Within r²SCAN, Rh2ZnSi2 [#127] is found to have a density of 8.023 g/cc, a ⟨d_NN⟩ of 2.515 Å, an a-axis lattice constant of 7.011 Å, a lattice parameter c of 2.756 Å and an average distance from the Zn site to its 14 nearest neighbors of 2.881 Å.
K4SiO4 [#14] was studied in r2SCAN+rVV10, where its density equals 2.69 g/cc, its decomposition energy ΔE_d (compound minus competing phases) equals -44 meV/atom and its E_coh equals 4.47 eV atom⁻¹.